With the study of a defect (r2SCAN, against HSE06's band edges), we obtain for the Co(i) defect in magnesium tantalum nitride (MgTa2N3) in P63/mcm, #193 an E_form (mid-gap Fermi level, growth conditions favoring the defect) of 7.86 eV and an energy to form the interstitial from its elemental reservoir at a mid-gap Fermi level of 7.86 eV.
Calculations on AlRu2B2 in P4/mbm with DFT-PBEsol yield an elastic stiffness constant C33 of 535.2 GPa, an elastic stiffness constant C44 of 127.0 GPa and a polycrystalline Poisson's ratio ν (Hill average) of 0.395.
Calculations on manganese aluminum telluride (MnAl2Te4) in I-42m, #121 with r2SCAN+rVV10 yield a V/N of 31.2 A^3/atom.
With hybrid DFT (HSE06), we obtain for C17H16ClNO in P21, #4 a calculated energy gap of 3.94 eV.